Computed values

Cd₂Bi₂O₇ [Fd-3m] by MACE-MPA-0 (machine-learned potential) → conventional cell volume 1279 Å³, number of formula units Z 8
CoB (cobalt monoboride) [Pnma] by r²SCAN → cell volume 60.40 Å³, number of atoms in the cell 8
In₂O₃ (indium(III) oxide) [C2/m] by SevenNet-l3i5 (machine-learned potential) → unit cell volume 275.9 Å³, number of formula units Z 4, volume per atom 13.79 Å³
K2Li2TiSe4 [C2/m] by HSE12 → cell volume V (18 atoms) 416.4 Å³